compound	space group	theory	energy above hull [meV/atom]	cohesive energy [eV/atom]	states at Fermi level [per eV per atom]	unenhanced Sommerfeld coefficient [mJ/(mol K²)]	density [g/cm³]
Sr5Pd2	C2/c	DFT-r2SCAN	2	2.86	0.55	9.03	4.17